With r²SCAN, we obtain for a (100) slab of triclinic Fe13Si2 (P-1) a surface energy of 2.40 J/m2.